At the DFT-r2SCAN level, HfPdGe [Pnma] shows a cell volume V of 201.1 Å³, a number of atoms in the cell of 12 and a volume per atom of 16.76 Å³.
At the PET-OMAD-S+D3(BJ) (machine-learned potential) level, hexagonal mercury monoxide shows a cell volume V (6 atoms) of 92.12 Å³ and a volume per atom of 15.35 Å³.
According to DFT-r2SCAN, the calcium europium titanium oxide CaEuTi2O6 [Cmmm] has a cell volume V of 230.6 Å³ and a number of atoms in the cell of 20.
At the DFT-r2SCAN level, Al1 Cd1 Ga1 Na2 Te8 Zn3 [P1] shows a cell volume V of 516.2 Å³, a number of formula units Z of 1 and a volume per atom of 32.26 Å³.